Q: What does DFT-r2SCAN give for CsLiCo4As4 (space group P4/mmm)?
A: The cell volume V is 181.4 Å³ and the number of formula units Z is 1.

Task: estimate the DFT-r2SCAN result for Bi4O4TeS (space group Cmmm).
Answer: cell volume V 382.9 Å³ and number of atoms in the cell 20

Q: What does DFT-r2SCAN give for Co2 Si3 V1 (space group R3m)?
A: The cell volume V (hexagonal axes) is 231.3 Å³, the number of atoms in the cell is 18 and the volume per atom is 12.85 Å³.

Task: estimate the MS1 result for Cd3 Te4 Zn1 (space group P-4m2).
Answer: cell volume V 266.5 Å³, number of formula units Z 1 and volume per atom 33.32 Å³

Task: estimate the DFT-r2SCAN result for Al1 Se6 Y3 (space group Cmc2_1).
Answer: cell volume V (Z = 4) 1046 Å³

Q: What does DFT-r2SCAN give for I3 Pb1 Tl1 (space group Cmcm)?
A: The cell volume V (Z = 4) is 845.3 Å³.

Q: What does DFT-HSE06 give for CaZnAs (space group C2/m)?
A: The cell volume V (Z = 4) is 276.6 Å³.

Q: What does DFT-r2SCAN give for He1 O6 Zn6 (space group Pm-3)?
A: The cell volume V (Z = 1) is 174.1 Å³.

Q: What does SevenNet-l3i5 (machine-learned potential) give for GaAlNSb (space group P3m1)?
A: The cell volume V is 142.2 Å³ and the number of atoms in the cell is 8.

Q: What does DFT-r2SCAN give for Ca3 N1 Sb2 Sc1 (space group Immm)?
A: The cell volume V (Z = 2) is 341.3 Å³.

Q: What does DFT-PBEsol give for O2 Ru1 (space group Fm-3m)?
A: The cell volume V is 108.7 Å³ and the number of formula units Z is 4.

Task: estimate the vdW-DF2 result for BaSc2Ag3 (space group P4/mmm).
Answer: cell volume V 152.9 Å³ and number of formula units Z 1